Computed values

[LDA] tetragonal niobium ruthenium platinum silicide NbRuPt₄Si (P4/mmm, tetragonal): TDDFT absorption depth at 30.4 nm = 9.9 nm, TDDFT absorption depth at 58.4 nm = 5.5 nm, reflectivity at 30.4 nm (TDDFT) = 2.68 %, reflectivity at 58.4 nm (TDDFT) = 22.1 %